DFT results

According to r2SCAN+rVV10, Ca2AuBi [P4/mmm] has an average QTAIM charge of Ca of 1.37 e, an average QTAIM charge of Au of -1.49 e and an average QTAIM charge of Bi of -1.25 e.
At the HSE06 hybrid DFT level, IrAg2F8 [C2/m, #12] shows a max. abs. magnetic moment per Ir atom (within atomic spheres) of 0.84 μ_B, a max. abs. magnetic moment per Ag atom (within atomic spheres) of 0.42 μ_B and a max. abs. magnetic moment per F atom (within atomic spheres) of 0.19 μ_B.
At the r2SCAN meta-GGA level, Ga2IrCa2 [C2/c, #15] shows an average QTAIM charge of Ca of 1.35 e, an average QTAIM charge of Ir of -1.90 e and an average QTAIM charge of Ga of -0.40 e.
At the derived from HSE06, and from the study of a defect (r2SCAN+rVV10, against HSE06's band edges, with one trapped carrier's self-interaction removed) level, Ca(Ho) in HoSeCl [Pmmn, #59] (remark: 4f levels left out) shows a depth of the dopant acceptor level from the nearest band edge of 0.52 eV.
According to HSE06 hybrid DFT, ReClF3 [P-1, #2] has a calculated direct band gap of 2.56 eV, a calculated band gap in the presence of spin-orbit coupling of 2.38 eV and a calculated minimum direct band gap with spin-orbit coupling of 2.40 eV.
According to PET-MAD-S 1.6+D3(BJ) (machine-learned potential), a two-dimensional crystal of ZrSe2I2 [C2/m, #12] (1L) has an energy of cleavage of 0.25 J m-2.
According to r2SCAN meta-GGA, Ti3P [I-4, #82] has a shear modulus of 91.1 GPa, a Young's modulus (Y) of 228 GPa, a Poisson's ratio σ of 0.25, a ρ of 4.72 g/cm³, a bulk modulus −V(∂P/∂V) of 153 GPa and a universal anisotropy index A^U of 0.04. As measured, Ti3P (P42/n) has a density of 4.64 g/cm³ (X-ray).
At the HSE06 hybrid DFT level, Zn(Pt) (4-fold site) in diplatinum silicide [P31m, #157] (on 1 of 18 sublattice sites) shows a substitutional energy of 1.24 eV.